First-principles data

With r²SCAN+rVV10, we obtain for Tl4SnTe3 (space group I4/mcm) a net moment per formula unit of 0.00 μB.
With DFT (r2SCAN), we obtain for NaMnHfF7 (space group Cmcm) (remark: another spin order may be lower) a magnetic moment per formula unit of 5.0 μB.
With DFT (r2SCAN), we obtain for CrV3Se6 (space group P-1) a magnetic moment per formula unit of 9.0 μB.
Calculations on PtNi2 (space group Cmcm) with r²SCAN-L yield a magnetic moment per formula unit of 1.82 μB.
With r²SCAN+U, we obtain for Na5Co7F24 (space group P-1) a total magnetic moment of 2.00 μB/formula unit.
Calculations on NdScGe (space group I4/mmm) with DFT (r2SCAN) yield a magnetic moment per formula unit of 4.08 μB.
Calculations on La4W6O23F (space group Pc) with hybrid DFT (HSE06) (remark: the magnetic order is undecided) yield a net moment of 1.00 μB per formula unit.
Calculations on HfZrMn3Ge4 (space group Fmm2) with DFT-LDA (remark: another spin order may be lower) yield a total magnetic moment of 4.70 μB/formula unit.